Calculated properties

[r²SCAN with independent particles and HSE06's gap, where absorption reaches 1 per μm] Bi2Mo3O12 [P21/c], on the r2SCAN structure: calculated optical bandgap = 3.71 eV; vs expt.: band gap = 2.88 eV